[rigid-ion Morse (force field)] ZnMg3O4 (P4/mmm, No. 123): cell volume V = 75.28 Å³, number of formula units Z = 1, volume per atom = 9.410 Å³
[SCAN] PbGa (Pm-3m): cell volume (Z = 1) = 49.97 Å³, volume per atom = 24.99 Å³
[DFT-r2SCAN] ordered ZrTaSi0.5Ge0.5 (Imma, No. 74): volume of the unit cell = 441.1 Å³, number of atoms in the cell = 24, volume per atom = 18.38 Å³
[r²SCAN+rVV10] InSbO3 (Pnma, No. 62): unit cell volume (Z = 4) = 266.2 Å³
[DFT-r2SCAN] MgCu2K2Se4 (C2/m, No. 12): volume of the conventional unit cell = 425.2 Å³, number of formula units Z = 2
[PET-OMat-S (machine-learned potential)] Bi4Ga4HgTe (R3m, No. 160): unit-cell volume (hexagonal axes, Z = 3) = 1036 Å³
[r²SCAN+U+rVV10] Rb2NiMnBr6 (P4/mbm): conventional cell volume (Z = 2) = 564.8 Å³
[DFT-HSE06] Al7Ba2Ge (P-4m2, No. 115): unit cell volume = 234.7 Å³, number of formula units Z = 1
[DFT-r2SCAN] ReSrO3 (Pnma, No. 62): volume of the unit cell = 254.6 Å³, number of atoms in the cell = 20
[DFT-r2SCAN] Bi4ThAc3 (C2/m, No. 12): unit cell volume = 623.4 Å³, number of formula units Z = 2
[DFT-r2SCAN] RhSi2 (Fm-3m, No. 225): volume of the conventional unit cell (Z = 4) = 179.6 Å³
[N12] Pd7Ta6 (R-3m, No. 166): unit cell volume (hexagonal axes, Z = 3) = 625.9 Å³
[DFT-r2SCAN] AgLiNi4Zr4 (P4/m, No. 83): unit cell volume (10 atoms) = 165.7 Å³
[r²SCAN+rVV10] Ba2AgBSe4 (C222): unit-cell volume = 403.5 Å³, number of atoms in the cell = 16, volume per atom = 25.22 Å³
[vdW-DF2] MnAuCuGeSe4 (I-4, No. 82): unit cell volume = 428.7 Å³, number of atoms in the cell = 16, volume per atom = 26.79 Å³
[AM05] ordered Hf0.5Zr0.5O2 (P-4m2, No. 115): cell volume (6 atoms) = 65.75 Å³, volume per atom = 10.96 Å³
[DFT-HSE06] Fe3Al (triiron aluminide) (Fm-3m, No. 225): unit cell volume (16 atoms) = 203.5 Å³, volume per atom = 12.72 Å³
[DFT-PBE] CuTlSe (P4/nmm, No. 129): unit-cell volume = 145.1 Å³, number of atoms in the cell = 6
[DFT-PBEsol] PtIrSi2 (P2_1/m, No. 11): cell volume V (8 atoms) = 116.1 Å³
[r²SCAN+rVV10] KH2ICl8 (P-1, No. 2): unit-cell volume (Z = 1) = 312.1 Å³, volume per atom = 26.01 Å³
[DFT-r2SCAN] VBaO3 (P6_3/mmc, No. 194): volume of the conventional unit cell = 530.0 Å³, number of formula units Z = 8
[HISS] Nb5Rh (P2/m): unit cell volume = 101.7 Å³, number of formula units Z = 1
[DFT-PBEsol] MoHfN2 (P-6m2, No. 187): cell volume (4 atoms) = 42.27 Å³, volume per atom = 10.57 Å³
[DFT (LDA)] Al2TeSeAt2 (P-1): volume of the conventional unit cell = 408.6 Å³, number of formula units Z = 2